Calculated properties

According to r2SCAN+rVV10, Bi3TeS2 [P-3m1] has a cell volume (Z = 2) of 358.0 Å³ and a volume per atom of 29.83 Å³. According to r²SCAN, CaZn3W4O16 [P2] has a cell volume (Z = 1) of 274.9 Å³. At the PET-OMat-S (machine-learned potential) level, TiPdCuIn [F-43m] shows a cell volume (Z = 4) of 257.4 Å³. At the r²SCAN level, scheelite-type BaWO4 shows a cell volume of 403.9 Å³ and a number of formula units Z of 4.